tetragonal Ca2AgIn7 (space group No. 115) by r2SCAN -> density of states at the Fermi level 0.20 per eV per atom
Mg5PtZn4 (space group P4/mmm) by r2SCAN -> mean Bader basin volume V_Bader of Mg 6.1 Å³, mean Bader basin volume V_Bader of Pt 29.3 Å³, mean Bader basin volume V_Bader of Zn 27.4 Å³
orthorhombic Si2ON2 (disilicon dinitride oxide) (space group No. 36) by vdW-DF2 -> orientation-averaged shear modulus G 95.4 GPa, orientation-averaged Young's modulus 229 GPa, Poisson's ratio (polycrystalline average) 0.201, elastic tensor component C11 295 GPa, elastic tensor component C12 75.8 GPa, elastic tensor component C13 48.4 GPa [experimental value: shear modulus 92 GPa (ceramic, hot-pressed), Young's modulus 222 GPa (ceramic, hot pressed with 5 wt% MgO, 99% dense), Poisson's ratio 0.2 (ceramic, hot-pressed)]
cubic Au2S (digold sulfide) (space group No. 224) by r2SCAN -> calculated VBM–CBM gap 2.43 eV
orthorhombic SrScPO (space group No. 26) by r2SCAN -> energy spacing of the two uppermost valence bands 0.16 eV
hexagonal SrPt3In2 (space group No. 191) by PET-MAD-S 1.6 (machine-learned potential) -> elastic tensor component C44 52.05 GPa, Poisson's ratio (Hill) 0.297, longitudinal acoustic velocity (polycrystalline average) 3.902 km s⁻¹, transverse elastic wave velocity in the polycrystal 2.098 km s⁻¹, Debye temperature from elastic wave velocities 252.7 K
orthorhombic Mg3V2O8 (magnesium orthovanadate) (space group No. 64) by r2SCAN -> total magnetic moment per atom 0.00 Bohr magnetons per atom
Y2Mo3Ge4 (space group P21/c), (100) surface by r2SCAN -> surface energy γ 1.43 J m-2